First-principles data

r2SCAN+D4 predicts that ZrNbTe4 (space group Cmcm) has a unit cell volume of 4265 Å³ and a number of formula units Z of 24.
r2SCAN gives TiZnAu (space group I4mm) a unit cell volume of 96.34 Å³, a number of formula units Z of 2 and a volume per atom of 16.06 Å³.
r2SCAN predicts that Ba2PbSrO4 (space group P4/mmm) has a unit cell volume of 155.1 Å³, a number of atoms in the cell of 8 and a volume per atom of 19.39 Å³.
PBE predicts that Mn4Pt2C (space group Fd-3m) has a unit cell volume of 1481 Å³ and a number of formula units Z of 16.
BEEF-vdW gives LaPd2Zn2 (space group Fmmm) a unit cell volume (Z = 4) of 407.9 Å³.
r2SCAN gives Ta2W3Sn2 (space group I4/mmm) a unit cell volume (Z = 2) of 272.9 Å³ and a volume per atom of 19.49 Å³.
PBEsol gives Ba2CuSi2O7 (space group P-421m) a unit cell volume (Z = 2) of 361.4 Å³.
PBEsol gives rhombohedral LaAlO3 (space group R-3c) a unit cell volume (hexagonal axes, 30 atoms) of 323.7 Å³.
r2SCAN gives In3BN4 (space group P3m1) a unit cell volume (8 atoms) of 106.6 Å³.
PBE+U gives LaVBiO6 (space group P-31c) a unit cell volume (Z = 2) of 265.0 Å³.
SevenNet-0 (machine-learned potential) gives Ag2HgSiO4 (space group I-42m) a unit cell volume of 241.8 Å³, a number of atoms in the cell of 16 and a volume per atom of 15.11 Å³.
PBEsol gives LiSrGaP2 (space group I-4m2) a unit cell volume of 192.3 Å³, a number of atoms in the cell of 10 and a volume per atom of 19.23 Å³.
r2SCAN+rVV10 predicts that (NH4)2PtCl6 (space group Fm-3m) has a unit cell volume of 919.4 Å³, a number of atoms in the cell of 68 and a volume per atom of 13.52 Å³.
PBEsol gives Ti2Ir2Co2MgGa (space group P-4m2) a unit cell volume of 107.2 Å³ and a number of atoms in the cell of 8.
r2SCAN gives RbNaRuO3 (space group C2/c) a unit cell volume (Z = 4) of 361.0 Å³.
r2SCAN+U gives Ca2Ni5O8 (space group C2/m) a unit cell volume (30 atoms) of 323.1 Å³.
SevenNet-0 (machine-learned potential) predicts that Sn2SSe (space group P4/mmm) has a unit cell volume of 105.7 Å³ and a number of formula units Z of 1.
PBEsol predicts that Pb4Cd3Te2SSe4 (space group Cm) has a unit cell volume (Z = 2) of 756.9 Å³.
r2SCAN gives Ti2AgAl3 (space group P63/mmc) a unit cell volume (12 atoms) of 194.0 Å³ and a volume per atom of 16.17 Å³.
r2SCAN predicts that Ni3InSn2 (space group Cmmm) has a unit cell volume (12 atoms) of 204.0 Å³ and a volume per atom of 17.00 Å³.
MS2 predicts that HfO (space group P-62m) has a unit cell volume (Z = 3) of 73.01 Å³.
r2SCAN gives LaYAgAl (space group P4mm) a unit cell volume of 102.3 Å³ and a number of atoms in the cell of 4.
HISS predicts that Rb2CrH5 (space group P4/mmm) (remark: not the ground state) has a unit cell volume of 143.4 Å³ and a number of formula units Z of 1.
GFN1-xTB (tight binding) gives PbSi3C2Ge2 (space group P3m1) a unit cell volume of 138.6 Å³, a number of atoms in the cell of 8 and a volume per atom of 17.32 Å³.